{"compound": "Al3Cu7", "space_group": "No. 12", "method": "r²SCAN", "K0 [GPa]": 148}